Computed values

Calculations on Ti4C3Sb in P63/mmc with DFT (r2SCAN) yield a 3d-projected local density of states at the Fermi level per eV per titanium atom of 0.41, a 2p-projected local density of states at the Fermi level per eV per carbon atom of 0.056, a 5s-projected local density of states at the Fermi level per eV per antimony atom of 0.022 and a 5p-projected local density of states at the Fermi level per eV per antimony atom of 0.27.
Calculations on Cr1 F2 Se1 Sn1 in P4/mmm with DFT (r2SCAN) yield a computed energy gap including spin-orbit interaction of 0.00 eV.